* K2Sb4O11 (space group C2/m): r²SCAN number of 2p electrons per oxygen atom in filled states 5.1, centroid of the occupied O 2p PDOS (E_VBM = 0) -2.00 eV